{"compound": "orthorhombic Mg5ZnO6 (magnesium zinc oxide)", "space_group": "Cmmm", "method": "SevenNet-0 (machine-learned potential)", "conventional cell volume [Å³]": 233.5, "number of atoms in the cell": 24}
{"compound": "trigonal PtGe (platinum germanide)", "space_group": "P3m1", "method": "BLYP", "conventional cell volume [Å³]": 125.9, "number of atoms in the cell": 6}
{"compound": "MgPbS2", "space_group": "C2/m", "method": "PET-OMAD-S (machine-learned potential)", "conventional cell volume [Å³]": 517.2, "number of atoms in the cell": 24}
{"compound": "α-Ta2C", "space_group": "P-3m1", "method": "GGA-PBE", "conventional cell volume (3 atoms) [Å³]": 41.64}
{"compound": "Hf2Zr5InC6Sb", "space_group": "P3m1", "method": "r²SCAN", "conventional cell volume (15 atoms) [Å³]": 226.3, "volume per atom [Å³]": 15.09}
{"compound": "Ta2SiC", "space_group": "P63/mmc", "method": "r²SCAN", "conventional cell volume [Å³]": 109.7, "number of atoms in the cell": 8}
{"compound": "orthorhombic MnPd2F6 (manganese palladium fluoride)", "space_group": "Pnnm", "method": "r2SCAN+U", "conventional cell volume (18 atoms) [Å³]": 247.1}
{"compound": "Pb2ZrTiO6", "space_group": "Amm2", "method": "PET-OMAD-S+D3(BJ) (machine-learned potential)", "conventional cell volume (20 atoms) [Å³]": 264.2}
{"compound": "cubic Dy2O3", "method": "optB88-vdW", "conventional cell volume [Å³]": 1206, "number of formula units Z": 16}
{"compound": "tetragonal InSb (indium antimonide)", "space_group": "P4/mmm", "method": "r²SCAN", "conventional cell volume (2 atoms) [Å³]": 57.67}
{"compound": "orthorhombic HfZrNi4B4 (hafnium zirconium nickel boride)", "space_group": "Cmmm", "method": "PET-MAD-S 1.6 (machine-learned potential)", "conventional cell volume [Å³]": 204.4, "number of formula units Z": 2, "volume per atom [Å³]": 10.22}
{"compound": "tetragonal YPt3P (yttrium platinum phosphide)", "space_group": "I4mm", "method": "HSE", "conventional cell volume [Å³]": 171.9, "number of formula units Z": 2}
{"compound": "ZnSiAsP", "space_group": "I212121", "method": "r2SCAN+rVV10", "conventional cell volume [Å³]": 319.5, "number of atoms in the cell": 16}
{"compound": "CaF2-type CoSi2", "method": "LAK", "conventional cell volume (12 atoms) [Å³]": 152.6, "volume per atom [Å³]": 12.72}
{"compound": "orthorhombic NaLi2AsO4", "space_group": "Pmn21", "method": "r²SCAN", "conventional cell volume [Å³]": 181.9, "number of formula units Z": 2}
{"compound": "TlPaF6", "space_group": "R-3", "method": "r²SCAN", "conventional cell volume (hexagonal axes, Z = 3) [Å³]": 413.5, "volume per atom [Å³]": 17.23}
{"compound": "triclinic C24H28I2N4Pd", "space_group": "P-1", "method": "r2SCAN+rVV10", "conventional cell volume [Å³]": 626.6, "number of atoms in the cell": 59, "volume per atom [Å³]": 10.62}
{"compound": "monoclinic CaSiP2O8", "space_group": "C2/c", "method": "MACE-MPA-0+D3(BJ) (machine-learned potential)", "conventional cell volume [Å³]": 532.8, "number of formula units Z": 4}
{"compound": "trigonal Sn3N4 (tin nitride)", "space_group": "P31c", "method": "r²SCAN", "conventional cell volume (28 atoms) [Å³]": 473.0}
{"compound": "monoclinic GaZr6N3 (gallium zirconium nitride)", "space_group": "P21/m", "method": "r²SCAN", "conventional cell volume (Z = 2) [Å³]": 320.2, "volume per atom [Å³]": 16.01}
{"compound": "cubic CuSi2 (copper silicide)", "space_group": "Fm-3m", "method": "MACE-MPA-0 (machine-learned potential)", "conventional cell volume [Å³]": 177.3, "number of formula units Z": 4}
{"compound": "tetragonal La2FeTiO6 (lanthanum iron titanium oxide)", "space_group": "P4/mmm", "method": "CHGNet 0.3.0 (machine-learned potential)", "conventional cell volume (Z = 1) [Å³]": 123.9}
{"compound": "cubic SnSi7C8", "space_group": "F-43m", "method": "DFT-LDA", "conventional cell volume [Å³]": 691.1, "number of formula units Z": 4}
{"compound": "Ba3AgCdS3F3", "space_group": "C222", "method": "HSEsol", "conventional cell volume (44 atoms) [Å³]": 958.3}